First-principles data

r2SCAN with HSE06 band edges predicts that a germanium interstitial (Ge_i) in Hf3GeO8 (I-42m) (remark: further charges may be stable) has a zero-phonon line for hole capture in charge state -2 of 4.25 eV, a relaxation energy for hole capture in charge state -2 of 0.91 eV, an avg. phonon energy (h⁺ capture at q = -2) of 53 meV, a lower bound on the Huang–Rhys factor S for hole capture in charge state -2 of 17.3, a classical barrier ΔEb for non-radiative hole capture in the -2 charge state of 3.07 eV and a PL band maximum ħω_max for radiative capture of a VBM hole in charge state -2 of 3.34 eV.
r2SCAN + spin-orbit coupling gives Sn4NiFe (P4/mcc) an orbital contribution to the Fe magnetic moment with spins oriented along the c axis of 0.068 Bohr magnetons, an orbital contribution to the Ni magnetic moment with spins oriented along the c axis of -0.005 Bohr magnetons and an orbital contribution to the Ni magnetic moment with spins oriented along the a axis of -0.002 Bohr magnetons.